DFT results

Calculations on MoN (Pm-3m) with DFT (r2SCAN) yield a cell volume (6 atoms) of 68.58 Å³ and a volume per atom of 11.43 Å³.